DFT results

[PBE] monoclinic sodium manganese dioxide (NaMnO₂) [P2₁/c, No. 14]: net magnetic moment per formula unit = 0.00 μB